Computed values

With DFT (r2SCAN), we obtain for monoclinic vanadium selenide (V3Se4) in C2/m (temperature: 300 K) a phonon thermal conductivity of 7.5 W/(m·K), a κ_lat without phonon-isotope scattering of 7.7 W/(m·K), a κ_lat (grain size 100 nm) of 5.0 W/(m·K), a lattice thermal diffusivity (D_lat) of 3.7 mm²/s, an isochoric heat capacity per unit volume of 2.00 MJ/(m³ K) and a heat-capacity-weighted mean anharmonic linewidth relative to frequency (%) of 0.83.

With DFT (PBEsol), we obtain for rhombohedral silver fulminate (AgCNO) a frequency of the lowest Γ-point optical mode (negative values denote imaginary frequencies) of 20.32 cm-1, an average high-frequency dielectric constant of 3.801, an orientationally averaged refractive index in the long-wavelength limit of 1.950 and a birefringence Δn (ne − no) of 0.356.

With r2SCAN+rVV10, we obtain for a film of NiSi(001) on La2SiO5(10-1) a smallest cross-interface atomic separation of 1.71 Å and an interface dipole (ID) of 1.74 eV.

Calculations on Zr5Si3 on Si(001), with segregated F with DFT (r2SCAN) yield an interfacial energy γ of 0.22 J/m^2.

With DFT (r2SCAN), we obtain for Ca2Pd7InP3 in I-4m2 a Re(ε) at 633 nm of -2.0 and an imaginary permittivity ε″ at 633 nm of 17.

Calculations on orthorhombic Cu3NbS2Se2 in Cmm2 with DFT (r2SCAN) yield a frequency of the most intense Raman mode of 290 cm-1, a percentage of the total Raman spectral area in the strongest line of 30, a differential Raman cross section per unit volume of the strongest line of 1500 ×10⁻⁹ per cm per sr, a spectrally integrated Raman efficiency (all bands) of 5000 ×10⁻⁹ per cm per sr and an average electronic permittivity εel of 6.56.

Calculations on monoclinic lead iron oxide (PbFeO4) in P2/c with r2SCAN+U yield an average net Bader charge per Pb atom of 2.19 e, an average net Bader charge per Fe atom of 1.99 e and an average net Bader charge per O atom of -1.05 e.

With PET-MAD-S 1.6 (machine-learned potential), we obtain for orthorhombic C3Ge3Si2 in Fmm2 a frequency of the lowest Γ-point optical mode (negative values denote imaginary frequencies) of 180.0 cm-1.

With r2SCAN with HSE06 band edges, we obtain for Be on Al's site in 4H-AlN in P63mc (site 2b at 1/3 2/3 0.25) (remark: further charges may be stable) an unpaired electron count at charge 0 of 1 and an unpaired electron count at charge -1 of 0.00.

Calculations on monoclinic calcium platinum antimonide (Ca8Pt2Sb) in C2/m with DFT (r2SCAN) yield a shear modulus of 10.9 GPa, a Young modulus of 29.6 GPa, a Poisson ratio of 0.36, a mass per unit volume of 4.11 g/cc, a modulus of hydrostatic compression of 34.0 GPa and a universal anisotropy index (5G_V/GR + KV/KR − 6) of 6.8.

With DFT (r2SCAN), we obtain for a (100) slab of cubic Sc-Ni compound ScNi2 in Fd-3m (terminated by Sc over 2 Ni) an electron work function of 3.23 eV.

With DFT (r2SCAN), we obtain for cubic Ti-Co compound TiCo7 in Fm-3m a mass per unit volume of 8.44 g/cc, a crystal binding energy relative to isolated atoms of 4.77 eV per atom and a Fermi-level density of states of 0.49 per eV per atom.

With DFT (r2SCAN), we obtain for tetragonal magnesium nickel iridium silicide (Mg2Ni3IrSi4) in P-4m2 an average Bader volume of Mg of 5.9 Å^3, an average Bader volume of Ni of 15.7 Å^3, an average Bader volume of Ir of 23.8 Å^3 and an average Bader volume of Si of 14.4 Å^3.

With r2SCAN+U, we obtain for triclinic MnO8P2SrZn in P-1 a highest lattice vibrational frequency of 1176 cm-1, a highest zone-centre LO frequency of 1175 cm-1, a mean phonon frequency of 444 cm-1, a Debye temperature θD from the average phonon frequency of 852 K, a largest phonon band gap of 277 cm-1 and an energy of zero-point lattice vibrations of 82.6 meV per atom.

Calculations on hexagonal yttrium cobalt phosphide (YCo6P4) in P-6m2 with DFT (r2SCAN) yield a net magnetic moment μ of 0.00 μB/atom.

Calculations on monoclinic scandium palladium germanide (Sc6Pd5Ge) in P2/m with DFT (r2SCAN) yield an ε2^inter(0.5 eV) of 96, an ε2^inter(0.75 eV) of 41, an ε2^inter(1 eV) of 21, an ε2^inter(1.25 eV) of 11, an ε2^inter(1.5 eV) of 9.2 and an ε2^inter(2 eV) of 6.7.

With r2SCAN+rVV10 with HSE06 band edges, we obtain for Ga-site Pr (Pr_Ga) in tetragonal Ga2Se2Te in I4_1md (in the growth environment that most promotes this defect) a defect formation energy with EF halfway between the VBM and CBM of 1.83 eV.

Calculations on orthorhombic Ge3N4 (germanium(IV) nitride) in Cmmm with DD-r2SCANH with spin-orbit coupling yield a lowest direct band-to-band transition energy minus band gap in DD-r2SCANH of 0.09 eV.

Calculations on orthorhombic cadmium titanium oxide (Cd3Ti2O7) in Cmc2_1 (temperature: 300) with hybrid DFT (HSE06) yield a κL along the highest-κL direction (BTE, HSE06, 300 K) of 2.51 W/(m·K), an average isotopically pure lattice thermal conductivity at 300 K (BTE, HSE06) of 2.51 W/(m·K), a four-phonon scattering fraction for heat-carrying phonons at 300 K (BTE, HSE06) of 11.7 %, a Λ50 at 300 K (phonon BTE, HSE06) of 30.2 nm, a BTE-calculated a-axis lattice thermal conductivity κL at T = 300 K at the HSE06 level of 2.50 W/(m·K) and a κL along b at 300 K (BTE, HSE06) of 2.50 W/(m·K).

Calculations on tetragonal Zr-Tc-Zn compound Zr4TcZn3 in P4/mmm with DFT (r2SCAN) yield an atomic volume of 18.3 Å³/atom.

With r2SCAN+U, we obtain for cubic strontium tantalum vanadium oxide (Sr4Ta3VO12) in Im-3m a shear modulus of 96.6 GPa, a Young modulus of 244 GPa, a Poisson ratio of 0.26, a mass per unit volume of 7.29 g/cc, a modulus of hydrostatic compression of 173 GPa and a universal anisotropy index (5G_V/GR + KV/KR − 6) of 0.41.

Calculations on hole transport in hexagonal calcium indium phosphide (CaIn2P2) in P6_3/mmc with HSE06 with spin–orbit coupling yield a Seebeck coefficient α for a doping density of 1e+18/cm³ at 900 K of 498 uV/K, a Seebeck coefficient α for a doping density of 1e+19/cm³ at 900 K of 304 uV/K and a Seebeck coefficient α for a doping density of 1e+20/cm³ at 900 K of 128 uV/K.

With MACE-MPA-0 (machine-learned potential), we obtain for Mn4PdFe in Amm2 (remark: without LO-TO splitting) a highest optical phonon frequency at Γ of 217 cm-1.

Calculations on orthorhombic CuGaSeTe in I2_12_12_1 with HSE06 with spin–orbit coupling yield an undoped thermopower at 600 K with ∇T along a of -554 uV/K, an undoped thermopower at 900 K with ∇T along a of -362 uV/K, an undoped b-axis Seebeck coefficient at 600 K of -545 uV/K, an undoped b-axis Seebeck coefficient at 900 K of -354 uV/K, an intrinsic Seebeck coefficient along the c axis at 600 K of -572 uV/K and an intrinsic Seebeck coefficient along the c axis at 900 K of -370 uV/K.

With DFT (r2SCAN), we obtain for ZrCoGe3 in Pbcm a net magnetic moment μ of 0.00 μB/atom.

With hybrid DFT (HSE06), we obtain for InGa3P3Sb in R3m a calculated band gap Eg of 0.33 eV.

With r2SCAN+rVV10, we obtain for Rb3Ag2CaBr9 in P-3m1 an unscreened Drude plasma frequency ħω_p of 1.02 eV, a smallest principal value of unscreened ħω_p of 0.67 eV, a lowest-energy plasmon of 1.50 eV, a photon-energy span of the clear window above the plasmon of 0.00 eV, an absorptance averaged over the solar spectrum in the opaque limit of 76 % and a luminous transmittance T_lum for a 10 nm thin film of 86 %.

Calculations on AgTaS3 in Cmcm with HSE06 with spin–orbit coupling yield a number density of carriers of each sign without doping at 300 K of 3.4e+15 cm^-3, a number density of carriers of each sign without doping at 600 K of 5.3e+17 cm^-3 and a number density of carriers of each sign without doping at 900 K of 3.9e+18 cm^-3.

Calculations on cubic Hf-Ni-Rh-Al compound HfNiRhAl in F-43m with DFT (r2SCAN) yield a shear modulus of 60.4 GPa, a Young modulus of 164 GPa, a Poisson ratio of 0.35, a mass per unit volume of 10.4 g/cc, a modulus of hydrostatic compression of 186 GPa and a universal anisotropy index (5G_V/GR + KV/KR − 6) of 1.1.

With DFT (r2SCAN), we obtain for tetragonal Fe-Ga compound Fe3Ga in I4/mmm a magnetic moment at the Ga site of -0.11 Bohr magnetons.

With DFT (r2SCAN), we obtain for hexagonal yttrium disilicide (+1.6% axial strain in the [0001] direction) a calculated band gap Eg of 0.00 eV. Experimentally, unstrained YSi2 (phase not stated) has a band gap of 0 eV (metallic, no gap).

With r2SCAN+rVV10, we obtain for tetragonal Pd2Se4Si in I4_1/amd a shear modulus of 20 GPa and a Young modulus of 54 GPa.